DFT results

Ta₃Ga in Pmmn by r2SCAN meta-GGA → unit-cell volume 137.7 Å³, number of formula units Z 2